GGA-PBEsol predicts that hafnium disulphide (I4/m, no. 87) has a cell volume of 613.7 Å³ and a number of formula units Z of 8.
r²SCAN+rVV10 gives BaBe₈As₂P₄ (I4̄m2, no. 119) a cell volume of 453.6 Å³, a number of atoms in the cell of 30 and a volume per atom of 15.12 Å³.